Ba2P2TeO9 (P-1), C on O's site, site 2i at 0.47 0.7 0.81, in the growth that favours it most
functional: r2SCAN with HSE06 band edges
formation energy in the +1 charge state with the Fermi level at the valence band maximum: 3.52 eV
formation energy in the 0 charge state with the Fermi level at the valence band maximum: 6.28 eV
formation energy in the -1 charge state with the Fermi level at the valence band maximum: 8.99 eV
formation energy in the -2 charge state with the Fermi level at the valence band maximum: 12.22 eV

AgTaS3 (Cmcm), Ag on Ta's site, in the growth that favours it most
functional: r2SCAN with HSE06 band edges
remark: further charges may be stable
formation energy in the 0 charge state with the Fermi level at the valence band maximum: 3.18 eV
formation energy in the -1 charge state with the Fermi level at the valence band maximum: 3.20 eV
formation energy in the -2 charge state with the Fermi level at the valence band maximum: 3.29 eV
formation energy in the -3 charge state with the Fermi level at the valence band maximum: 4.53 eV

KNaS (Pnma), Sr on K's site, in the growth that favours it most
functional: r2SCAN with HSE06 band edges
remark: further charges may be stable
formation energy in the +1 charge state with the Fermi level at the valence band maximum: -2.22 eV
formation energy in the 0 charge state with the Fermi level at the valence band maximum: 1.32 eV

monoclinic Ti$_2$RhIrAs$_2$ (Pm, monoclinic), oxygen atom occupying an arsenic lattice site ($\mathrm{O_{As}}$), Wyckoff site 1a, (x, y, z) = (0.37, 0, 0.12), atomic chemical potentials minimizing the defect formation energy
functional: r2SCAN with HSE06 band edges
remark: further charges may be stable
formation energy in the 0 charge state with the Fermi level at the valence band maximum: 5.39 eV
formation energy in the -1 charge state with the Fermi level at the valence band maximum: 5.77 eV
formation energy in the -2 charge state with the Fermi level at the valence band maximum: 6.76 eV
formation energy in the -3 charge state with the Fermi level at the valence band maximum: 8.04 eV